With PET-OMat-S (machine-learned potential), we obtain for Sn2Au2Sr [P21/m] a unit-cell volume (Z = 2) of 260.4 Å³.
Calculations on rock-salt PbSe [Fm-3m] with r2SCAN yield a unit-cell volume of 233.9 Å³ and a number of formula units Z of 4.